{"formula": "H₆S₂IBr", "sg": "R3m, rhombohedral", "xc": "PET-OMAD-S+D3(BJ) (machine-learned potential)", "volume of the conventional unit cell (hexagonal axes) [Å³]": 466.3, "number of formula units Z": 3}